* La3SiN4F (Pnma): r²SCANh volume of the conventional unit cell (Z = 4) 528.1 Å³
* N$_7$Ti$_4$V$_3$ (C2/m): DFT-r2SCAN volume of the conventional unit cell (Z = 2) 256.9 Å³
* CoNiP$_2$ (Pmma): DFT-PBEsol volume of the conventional unit cell 95.19 Å³, number of atoms in the cell 8
* BaCu$_2$Ga$_2$ (P4/nmm): DFT-PBEsol volume of the conventional unit cell (10 atoms) 197.1 Å³
* Cu2MgSiO5 (C2/m): r²SCAN+U volume of the conventional unit cell (36 atoms) 408.6 Å³
* Cs$_2$Ge$_3$S$_8$Zn (P2$_1$/c): BEEF-vdW (remark: it relaxed far from the starting structure) volume of the conventional unit cell 1710 Å³, number of atoms in the cell 56
* Ti2AlCu (P4/mmm): DFT-PBE volume of the conventional unit cell 60.97 Å³, number of formula units Z 1, volume per atom 15.24 Å³
* Heusler InPd$_2$Sc: DFT-r2SCAN volume of the conventional unit cell (16 atoms) 278.6 Å³